{"formula": "Cs2PdBr4 (cesium tetrabromopalladate)", "sg": "P4/mmm", "xc": "HSEsol", "cell volume [Å³]": 288.0, "number of atoms in the cell": 7}
{"formula": "CeCs2Br6", "sg": "P-3m1", "xc": "SevenNet-l3i5 (machine-learned potential)", "cell volume [Å³]": 373.2, "number of atoms in the cell": 9}
{"formula": "NaCl-type potassium iodide", "xc": "PBE+D3(BJ)", "cell volume (Z = 4) [Å³]": 343.4}
{"formula": "CuIr5Mn2Si2", "sg": "Pbam", "xc": "GGA-PBE", "cell volume (Z = 2) [Å³]": 288.2}
{"formula": "zinc-blende indium mononitride", "xc": "AM05", "cell volume (8 atoms) [Å³]": 127.2}
{"formula": "CrLiSe2", "sg": "Pnma", "xc": "r²SCAN", "cell volume (16 atoms) [Å³]": 289.3}
{"formula": "CuCrS2 (copper chromium disulfide)", "sg": "R3m", "xc": "GGA-PBE", "cell volume (hexagonal axes, 12 atoms) [Å³]": 195.0}
{"formula": "Pt5Ca", "sg": "P6/mmm", "xc": "PET-OMAD-S (machine-learned potential)", "cell volume (6 atoms) [Å³]": 106.8, "volume per atom [Å³]": 17.79}
{"formula": "CdZn5MgSe7", "sg": "Cm", "xc": "LDA", "cell volume [Å³]": 640.5, "number of formula units Z": 2}
{"formula": "SnAl2CdO6", "sg": "P-3m1", "xc": "r²SCAN+D3(BJ)", "cell volume [Å³]": 115.2, "number of atoms in the cell": 10}
{"formula": "NbHf2N2", "sg": "R3m", "xc": "SevenNet-0 (machine-learned potential)", "cell volume (hexagonal axes, Z = 3) [Å³]": 202.4, "volume per atom [Å³]": 13.49}
{"formula": "Cr2O3", "sg": "R-3c", "xc": "SevenNet-l3i5 (machine-learned potential)", "cell volume (hexagonal axes, Z = 6) [Å³]": 308.4}